DFT results

LuAl (Pbcm) was studied in r²SCAN+rVV10, where its V_zz(Al) equals -1.69 10²¹ V/m², its Al quadrupolar asymmetry parameter η_Q equals 0.10, its ν_NQR of the highest-frequency ²⁷Al line equals 1.79 MHz and its ²⁷Al QCC equals 5.99 MHz.